copper chromium titanium oxide CuCrTiO4 [P63, No. 173]; r2SCAN+U; unit cell volume (Z = 6): 454.4 Å³; volume per atom: 10.82 Å³
magnesium zirconium oxide Mg3Zr12O2 [P-3c1, No. 165]; r²SCAN; unit cell volume: 714.0 Å³; number of atoms in the cell: 34
iridium nickel silicide Ir3NiSi4 [R3, No. 146]; GGA-PBEsol; unit cell volume (hexagonal axes, Z = 3): 306.0 Å³
barium palladium arsenide BaPd2As2 [P4/mmm, No. 123]; GGA-PBEsol; unit cell volume: 105.8 Å³; number of atoms in the cell: 5
Sc-Ni-Ag compound Sc2NiAg [P4/mmm, No. 123]; r²SCAN; unit cell volume (Z = 1): 70.92 Å³
scandium ruthenium phosphide ScRuP [P-62m, No. 189]; PET-OMat-S (machine-learned potential); unit cell volume: 135.3 Å³; number of atoms in the cell: 9
platinum palladium silicide Pt3Pd5Si4 [P3m1, No. 156]; GGA-PBEsol; unit cell volume (Z = 1): 178.7 Å³
Hf-Co-Cu compound Hf2CoCu [Fm-3m, No. 225]; AM05; unit cell volume (Z = 4): 249.1 Å³
wurtzite InN [P63mc]; GFN1-xTB (tight binding); unit cell volume: 69.65 Å³; number of atoms in the cell: 4
Li2Pt [P6/mmm]; PET-OMat-S (machine-learned potential); unit cell volume: 40.56 Å³; number of atoms in the cell: 3
ordered Sn0.75Si0.25C [P-43m, No. 215]; GGA-PBE; unit cell volume: 117.8 Å³; number of atoms in the cell: 8
Sr-Ca compound Sr3Ca4 [I4/mmm, No. 139]; r2SCAN+rVV10; unit cell volume: 669.8 Å³; number of atoms in the cell: 14; volume per atom: 47.84 Å³
CaHfTe3 [Pnma]; GGA-PBE; unit cell volume: 621.8 Å³; number of formula units Z: 4
Cs2HgSiCl6 [Fm-3m]; r2SCAN+rVV10; unit cell volume: 1222 Å³; number of atoms in the cell: 40; volume per atom: 30.54 Å³
KYTeS [R3m, No. 160]; r2SCAN+rVV10; unit cell volume (hexagonal axes): 358.8 Å³; number of atoms in the cell: 12
rubidium neptunium zirconium selenide Rb3Np3ZrSe8 [R-3m, No. 166]; r2SCAN+rVV10; unit cell volume (hexagonal axes): 1476 Å³; number of formula units Z: 3
Pb4AlRuTa2O12 [I4/mmm, No. 139]; r²SCAN; unit cell volume: 503.4 Å³; number of formula units Z: 2
Pd-In-Sn compound PdInSn [Ima2, No. 46]; PET-OMat-S (machine-learned potential); unit cell volume: 257.2 Å³; number of atoms in the cell: 12
tungsten rhenium boride WReB2 [Amm2, No. 38]; r²SCAN; unit cell volume (8 atoms): 81.28 Å³
Sc2Nb3Si3 [Cmcm]; r²SCAN; unit cell volume (Z = 4): 554.6 Å³
Ti6CuGe2 [P-62m]; r²SCAN; unit cell volume (9 atoms): 143.5 Å³
copper palladium sulfide CuPd7S8 [Pm, No. 6]; r²SCAN; unit cell volume: 276.5 Å³; number of atoms in the cell: 16
Cr-Ru compound CrRu3 [Pm-3m, No. 221]; BEEF-vdW; unit cell volume (4 atoms): 53.92 Å³
Bi2O2Te [I4/mmm]; GGA-PBEsol; unit cell volume (10 atoms): 198.8 Å³; volume per atom: 19.88 Å³
Pt-Ni compound PtNi [R-3m, No. 166]; LDA; unit cell volume (hexagonal axes, Z = 3): 76.49 Å³
Ba-Al compound BaAl2 [P4/nmm, No. 129]; r²SCAN; unit cell volume (6 atoms): 175.8 Å³; volume per atom: 29.30 Å³
lead manganese tungsten oxide Pb2MnWO6 [R3m, No. 160]; r2SCAN+U; unit cell volume (hexagonal axes, 30 atoms): 410.4 Å³; volume per atom: 13.68 Å³
Ni-Pt compound Ni7Pt2 [P-62m, No. 189]; EAM (force field); unit cell volume: 104.0 Å³; number of atoms in the cell: 9
AgZn2GaS4 [Aem2]; MACE-MPA-0 (machine-learned potential); unit cell volume (Z = 4): 680.0 Å³
Ag2GeS3 [Cmc21]; LDA; unit cell volume: 501.4 Å³; number of formula units Z: 4
titanium tantalum carbide Ti2TaC2 [C2/c, No. 15]; GGA-PBEsol; unit cell volume: 243.8 Å³; number of formula units Z: 4
CsCl-type TmCd [Pm-3m]; HSEsol; unit cell volume: 48.40 Å³; number of formula units Z: 1